Simulation summary

formula	method	remark	total thermal conductivity κ_tot at 600 K [W/mK]
amorphous tungsten-boron-nitrogen (60 at.% W, 20 at.% B and 20 at.% N)	r2SCAN meta-GGA	a learned potential made the glass; this method failed its lab check	7.94